We ran r2SCAN on Zr3Ag2Zn [P4/mmm] and found that its interband ε2 (3 eV) is 11 and its interband ε2 (5 eV) is 5.5.
When Ti₃Sr₂O₈ [C2/m] is calculated with r2SCAN, the hole Frohlich coupling is 6.13 and the mean longitudinal polar phonon is 67 meV.
We ran vdW-DF3-opt2 on the (010) surface plane of ordered GeSe₀.₅Te₀.₅ [Cm] (slab thickness = 8.1 Å) and found that its surface ionization energy is 5.12 eV.
When InAgLa [Imm2] is calculated with r2SCAN, the nearest neighbours (Ag–In) is 2.84 Å, the nearest neighbours (La–In) is 3.34 Å and the nearest neighbours (La–Ag) is 3.36 Å.
We ran r2SCAN on Sn₇Ti₃O₂₀ [Cmmm] and found that its formation energy is -2.28 eV/atom.
When a film of Na on Ge(111) is calculated with r2SCAN with HSE06 band edges, the electron barrier is 0.68 eV and the hole barrier is -0.03 eV.
When Rb2AuCl [Cmcm] (+2.4% uniaxial strain along [010]) is calculated with r2SCAN, the lowest optical phonon at the zone centre (negative if imaginary) is 23.80 cm⁻¹.
We ran r2SCAN+rVV10 on ZrSi(010)/SrGeO₃(111̄) and found that its shortest distance across is 1.68 Å and its interface dipole is 0.17 eV.
When Cd2PbAs2 [P-3m1] is calculated with r2SCAN+rVV10, the nearest neighbours (Cd–As) is 2.72 Å and the nearest neighbours (Pb–As) is 3.12 Å.
We ran EAM (force field) on Cu₂AgCo₃ [P3m1] and found that its bulk modulus is 140 GPa.
We ran r2SCAN on Cr₄GeSe₈ [F4̄3m] and found that its shear modulus is 27.4 GPa, its Young's modulus is 70.3 GPa, its Poisson ratio is 0.28, its density is 5.25 g/cm³, its hydrostatic bulk modulus is 53.7 GPa and its universal anisotropy index is 0.18.
We ran r2SCAN on Y6GaAs2Se3 [C2/m] and found that its field gradient Vzz (Ga) is 5.80 ×10²¹ V/m², its field gradient's asymmetry (Ga) is 0.14, its quadrupole coupling size (Ga) is 24.0 MHz, its highest NQR line (Ga) is 12.0 MHz, its field gradient Vzz (As) is 1.59 ×10²¹ V/m² and its field gradient's asymmetry (As) is 0.15.
When PtNi₈ [I4/mmm] is calculated with r2SCAN, the sizes of spin moments (with spin-orbit coupling, Ni) is 0.85 μB, the sizes of spin moments (with spin-orbit coupling, Pt) is 0.34 μB and the net spin moment (with spin-orbit coupling) is 6.52 μB per formula unit.
We ran r2SCAN on Ti2O(PO4)2·2H2O [P-1] and found that its nearest neighbours (H–O) is 0.97 Å, its nearest neighbours (P–O) is 1.52 Å and its nearest neighbours (Ti–O) is 1.77 Å.
We ran r2SCAN on InLi₆Ba₂ [P3̄m1] (-1.5% strain applied along the [0001] axis) (remark: doubtful: the k-mesh, or the interpolation on it, may be too coarse) and found that its density of states within about 0.2 eV of the Fermi level is 0.587 states/eV per atom.
When Tl3Mn2Se4 [C2/c] is calculated with r2SCAN+rVV10, the states at the Fermi level per eV per atom of its element (Tl 6s) is 0.061, the states at the Fermi level per eV per atom of its element (Tl 6p) is 0.036, the states at the Fermi level per eV per atom of its element (Mn 3d) is 0.24 and the states at the Fermi level per eV per atom of its element (Se 4p) is 0.33.
We ran r2SCAN+rVV10 on CdCu₂Cs₃Cl₉ [P3̄m1] and found that its formation energy is -1.58 eV/atom.
We ran r2SCAN on Al2MoO6 [P21/c] and found that its formation energy is -2.74 eV/atom.
When CoTeSe [P3m1] is calculated with r2SCAN+rVV10, the interband ε2 (3 eV) is 9.4 and the interband ε2 (5 eV) is 6.3.
We ran r2SCAN shifted to the HSE06 gap on BaZn2As2 [P-3m1] and found that its refractive index at long wavelengths is 3.29, its electronic permittivity is 10.8, its refractive index at 589 nm is 4.22, its birefringence at long wavelengths is 0.024, its birefringence at 589 nm is 0.093 and its onset of direct absorption at 1 per μm is 1.55 eV.
We ran r2SCAN on GaCuIrSr [R3m] and found that its field gradient Vzz (Sr) is -9.42 ×10²¹ V/m², its field gradient's asymmetry (Sr) is 0.00, its quadrupole coupling size (Sr) is 69.5 MHz, its highest NQR line (Sr) is 11.6 MHz, its field gradient Vzz (Cu) is 6.45 ×10²¹ V/m² and its field gradient's asymmetry (Cu) is 0.00.
We ran r2SCAN on Al₄CdAs₄S [R3m] and found that its static dielectric constant is 10.1.
We ran r2SCAN+SOC on hole-type charge carriers in Ba₂SiP₂ [P2₁/c] (remark: The undoped crystal's own electrons and holes change the coefficient by 10 μV/K or more up to 10¹⁸ per cm³ at 600 K and up to 10¹⁹ at 900 K, and the second set's often at heavier doping and lower temperature too. Those values, of which some even have their sign reversed, hang on the gap, and on giving electrons and holes the same relaxation time. r2SCAN usually makes a gap too narrow. HSE06 gives these bands a gap of 0.80 eV) and found that its Seebeck coefficient at 600 K (doping 1e+18 per cm³) is 406 μV/K, its Seebeck coefficient at 600 K (doping 1e+19 per cm³) is 369 μV/K, its Seebeck coefficient at 600 K (doping 1e+20 per cm³) is 192 μV/K and its Seebeck coefficient at 600 K (doping 1e+21 per cm³) is 81 μV/K.
When PtNb₂ [I4/mcm] (cell parameters taken from Nb₂Co) is calculated with HSE12, the density of states within about 0.2 eV of the Fermi level is 0.636 states/eV per atom.